DFT results

Within SevenNet-0+D3(BJ) (machine-learned potential), CTe2 in P42/mnm is found to have a unit cell volume (Z = 2) of 202.0 Å³.
Within optB88-vdW, WMo2ReS8 (tungsten molybdenum rhenium sulfide) in P-6m2, no. 187 is found to have a cell volume (Z = 1) of 221.0 Å³.